First-principles data

hexagonal Ba3 Cr2 Mo1 O9 (space group No. 194) | r2SCAN+U | largest spin magnetic moment in an atom-centered sphere: 2.30 Bohr magnetons | energy of the lowest competing magnetic order relative to the lowest altermagnetic order: -20 meV per magnetic atom
tetragonal Co1 Ni2 (space group No. 139), +1% biaxial strain in the (001) plane | mBEEF | net spin moment: 1.07 μ_B/atom
Gd2Si2O7 (space group Pnma) | DFT (r2SCAN) | theoretical E$_{gap}$: 4.76 eV
orthorhombic Al1 B4 Cr1 (space group No. 71) | DFT (r2SCAN) | E$_{form}$: -0.20 eV per atom
orthorhombic Ga5 Pt3 Y2 (space group No. 36) | DFT (r2SCAN) | ρλ product along the least favorable axis: 60.3 ×10⁻¹⁶ Ω m²
orthorhombic magnesium metaborate (space group No. 60), at 300 K | DFT (r2SCAN) | median v$_g$ (heat carriers, lowest-κ direction): 2.3 km/s | median phonon lifetime (heat-carrying modes, minimum-κ direction): 2.0 ps
PBr5 (space group P4/nmm) | PET-MAD-S 1.6 (machine-learned potential) (remark: doubtful: it includes the strain energy of another functional's geometry) | E$_{form}$: -0.37 eV per atom; vs expt.: PBr5 (Pbcm): formation enthalpy -280 kJ/mol (298 K)
trigonal O10 Ti4 Zr1 (space group No. 164) | r2SCAN+D3(BJ) | mass per unit volume: 4.059 g/cm³ | average nearest-neighbour interatomic distance: 1.996 Å | lattice parameter a: 3.036 Å | lattice constant c: 22.68 Å | mean O-site bond distance (CN = 3): 1.996 Å
NaPb2RhO6 (space group R3) | DFT (r2SCAN) | absorption cross section per unit volume of a small sphere in water from 400 to 700 nm: 15 μm²/μm³ | absorption cross section per unit volume of a small sphere in water from 700 to 1350 nm: 9.0 μm²/μm³
post-perovskite calcium iridate | vdW-DF-cx | near-Fermi-level density of states (DOS, window half-width ≈ 0.4 eV): 0.517 states/eV per atom | largest on-site spin moment: 0.273 Bohr magnetons
monoclinic Cu1 Pd1 Zn1 (space group No. 11) | DFT (r2SCAN) | Pd-4d N(E$_F$) per eV per Pd atom: 0.24 | Cu-3d N(E$_F$) per eV per Cu atom: 0.10 | Zn-3d N(E$_F$) per eV per Zn atom: 0.009
trigonal As1 Hg1 O3 (space group No. 162) | DFT (r2SCAN) | hole eff. mass (ab plane): 1.9 m_0 | m$_h$* (∥ c): 0.37 m_0
tetragonal Pt2 Re1 Rh2 (space group No. 139) | DFT (r2SCAN) | bare Drude plasma energy: 7.27 eV | unscreened plasma energy (minimum over polarisation directions): 4.46 eV | −Re(ε)/Im(ε) at a wavelength of 633 nm: 0.59 | solar absorptance at zero transmittance: 23 % | fraction of daylight transmitted by a 10-nm-thick film: 11 % | energy width ΔE of the hyperbolic window: 0.00 eV
monoclinic In1 La1 Te3 Zn1 (space group No. 11) | r2SCAN+rVV10 | NN Zn–Te separation: 2.65 Å | NN La–Te separation: 3.20 Å | NN In–Te separation: 3.30 Å
tetragonal Al1 Ga1 In2 N4 (space group No. 111), neutral Al-on-In antisite defect (Al$_{In}$), 32-atom cell, from the pure elements | DFT (LDA) (remark: doubtful: it includes the strain energy of another functional's geometry) | defect formation enthalpy ΔH$_f$: -2.68 eV
tetragonal Ag1 Al2 Ga8 (space group No. 123) | DFT (r2SCAN) | Ag-4d N(E$_F$) per eV per Ag atom: 0.068 | Ga-4s N(E$_F$) per eV per Ga atom: 0.11 | Ga-4p N(E$_F$) per eV per Ga atom: 0.25 | Al-3p N(E$_F$) per eV per Al atom: 0.22
tetragonal Al1 In2 Sb3 (space group No. 119) | GW (G0W0@r2SCAN) | theoretical smallest direct gap: 0.97 eV | quasiparticle weight at the valence band maximum: 0.76 | QP renormalization factor Z$_{CBM}$: 0.77 | theoretical E$_g$ (with SOC): 0.75 eV | theoretical SOC-corrected minimum direct gap: 0.75 eV
monoclinic Mo3 Ta4 (space group No. 12) | DFT (r2SCAN) | intensity reflection coefficient at 450 nm: 53 % | intensity reflection coefficient at 550 nm: 55 % | intensity reflection coefficient at 633 nm: 56 % | intensity reflection coefficient at 650 nm: 57 %
orthorhombic Ge1 Ra2 (space group No. 62) | DFT (r2SCAN) | ε″ (interband, 0.5 eV): 2.2 | ε″ (interband, 0.75 eV): 3.9 | ε″ (interband, 1 eV): 7.3 | ε″ (interband, 1.25 eV): 15 | ε″ (interband, 1.5 eV): 22 | ε″ (interband, 2 eV): 21
Sr2AlVO5 (space group Ima2) | hybrid DFT (HSE06) | electronic contribution to the dielectric constant: 3.63 | refractive index (RI): 1.91 | optical anisotropy Δn: 0.127 | reflectance in the transparent region below the gap: 0.097 | α$_{el}$: 13.1 Å³ per formula unit
tetragonal Hg2 Mg1 Te4 Zn1 (space group No. 82), on the lattice of CdHg2ZnTe4 | DFT-PBEsol | average nearest-neighbour interatomic distance: 2.706 Å | mean Mg-site bond distance (CN = 4): 2.788 Å
Cs2NaAlH6 (space group R-3m) | DFT (r2SCAN) | ΔE$_{hull}$: 0.0 meV/atom | atomization energy per atom: 2.34 eV per atom | mass per unit volume: 3.29 g/cm³
monoclinic Br3 Ru1 Y3 (space group No. 11) | r2SCAN+rVV10 | NN Y–Ru separation: 2.67 Å | NN Y–Br separation: 2.89 Å
Mn2Ta2O7 (space group C2/m) | r2SCAN+U | mean local plus induced spin moment per Mn atom: 5 Bohr magnetons